DFT results

Calculations on Zr$_{3}$Co$_{2}$Cu (space group P4/mmm) with MACE-MPA-0 (machine-learned potential) yield a volume of the unit cell of 100.2 Å³ and a number of atoms in the cell of 6.

Calculations on Zr$_{12}$Co$_{6}$Bi (space group Im-3) with DFT (r2SCAN) yield a volume of the unit cell (38 atoms) of 742.1 Å³.

Calculations on Sr$_{3}$Cu$_{2}$Sc$_{2}$O$_{5}$S$_{2}$ (space group I4/mmm) with optB86b-vdW yield a volume of the unit cell of 426.2 Å³, a number of formula units Z of 2 and a volume per atom of 15.22 Å³.

With vdW-DF-C09, we obtain for WC-type molybdenum monophosphide a volume of the unit cell (2 atoms) of 28.73 Å³.

Calculations on NiAgPd$_{2}$In (space group Cm) with DFT (PBEsol) yield a volume of the unit cell of 156.1 Å³ and a number of formula units Z of 2.

With r²SCAN+rVV10, we obtain for BiCuInSe$_{4}$ (space group R-3m) a volume of the unit cell (hexagonal axes, Z = 12) of 2159 Å³.

Calculations on B4Al2N3P3 (space group C222) with DFT (PBEsol) yield a volume of the unit cell of 249.6 Å³ and a number of formula units Z of 2.

Calculations on H4SnNI3 (space group R3) with r²SCAN+rVV10 yield a volume of the unit cell (hexagonal axes) of 720.8 Å³ and a number of formula units Z of 3.

Calculations on MgNiPt$_{2}$O$_{6}$ (space group R3) with r²SCAN+U yield a volume of the unit cell (hexagonal axes) of 320.1 Å³, a number of atoms in the cell of 30 and a volume per atom of 10.67 Å³.

Calculations on RuBe$_{3}$ (space group Pnma) with DFT (r2SCAN) yield a volume of the unit cell of 144.3 Å³ and a number of formula units Z of 4.

Calculations on Ba$_{2}$YAg$_{5}$S$_{6}$ (space group C2/m) with hybrid DFT (HSE06) yield a volume of the unit cell (28 atoms) of 655.2 Å³.

Calculations on La$_{3}$ScAl$_{2}$O$_{9}$ (space group P-3m1) with DFT (r2SCAN) yield a volume of the unit cell of 173.8 Å³ and a number of formula units Z of 1.

Calculations on ThCoAl$_{4}$ (space group Cmcm) with PET-OMat-S (machine-learned potential) yield a volume of the unit cell of 434.6 Å³, a number of atoms in the cell of 24 and a volume per atom of 18.11 Å³.

Calculations on Ca3Zr3Sn2C2 (space group P-4m2) with DFT (PBE) yield a volume of the unit cell (10 atoms) of 215.0 Å³.

Calculations on EuCrO$_{4}$ (space group I4$_{1}$/amd) with SevenNet-0 (machine-learned potential) yield a volume of the unit cell of 359.9 Å³ and a number of atoms in the cell of 24.

Calculations on LaBiAl2O6 (space group P42/mcm) with DFT (PBEsol) yield a volume of the unit cell (20 atoms) of 214.7 Å³.